First-principles data

| crystal | space group | method | result |
|---|---|---|---|
| monoclinic WP₂ (tungsten diphosphide) | C2/m | DFT (r2SCAN) | volume of the conventional unit cell 176.4 Å³; number of atoms in the cell 12 |
| Zn3In2Se6 | R3 | r2SCAN+rVV10 | volume of the conventional unit cell (hexagonal axes, Z = 3) 831.9 Å³ |
| monoclinic Fe₂CsP₆O₁₈ | Cm | PBE+U | volume of the conventional unit cell 851.0 Å³; number of formula units Z 2 |
| MnAu6Zn | C2/m | DFT (PBEsol) | volume of the conventional unit cell (Z = 2) 259.7 Å³; volume per atom 16.23 Å³ |
| tetragonal ZrP₂S₆ | P4₂/m | r2SCAN+D4 | volume of the conventional unit cell 429.1 Å³; number of atoms in the cell 18 |
| monoclinic TiCu₂MgO₄ | C2/m | MACE-MPA-0 (machine-learned potential) | volume of the conventional unit cell 186.7 Å³; number of formula units Z 2 |
| zinc-blende ZnSe | F-43m | LDA+U | volume of the conventional unit cell (8 atoms) 169.7 Å³ |
| ceria (CeO₂) | - | r2SCANh | volume of the conventional unit cell 158.9 Å³; number of formula units Z 4 |
| Ba3RhC3N3 | P63/m | CHGNet 0.3.0 (machine-learned potential) | volume of the conventional unit cell 426.2 Å³; number of formula units Z 2; volume per atom 21.31 Å³ |
| MoCoNi | I4mm | MACE-MPA-0 (machine-learned potential) | volume of the conventional unit cell (6 atoms) 75.02 Å³ |
| orthorhombic SnTl₂LiI₅ | Cmc2₁ | r2SCAN+rVV10 | volume of the conventional unit cell 1334 Å³; number of atoms in the cell 36; volume per atom 37.06 Å³ |
| monoclinic GaIn₃TeSe₃ | Cm | PET-OMAD-S+D3(BJ) (machine-learned potential) | volume of the conventional unit cell 437.9 Å³; number of formula units Z 2 |
| orthorhombic Ag₃CuSc₄O₈ | Imm2 | DFT (r2SCAN) | volume of the conventional unit cell 435.3 Å³; number of formula units Z 2 |
| GaAlAs2 | Cm | DFT (PBEsol) | volume of the conventional unit cell 547.7 Å³; number of formula units Z 6 |
| trigonal RbGeAs | P3m1 | PET-OMat-S (machine-learned potential) | volume of the conventional unit cell (3 atoms) 90.79 Å³ |
| WMoGe2Si2 | C2/m | PET-OMat-S (machine-learned potential) | volume of the conventional unit cell (12 atoms) 173.8 Å³ |